{"compound": "tetragonal Mg₄Ag₃Bi", "space_group": "P4/mmm", "method": "DFT (r2SCAN)", "magnetic moment [μB/formula unit]": 0.00}
{"compound": "rhombohedral NaSn₂Sb₂", "space_group": "R3̄m", "method": "r²SCAN+rVV10", "total magnetic moment [μB/formula unit]": 0.00}